Simulation summary

cadmium phosphorus triselenide (Cd2P2Se6) (C2/c) was studied in r²SCAN+rVV10, where its net moment equals 0.00 μB per atom.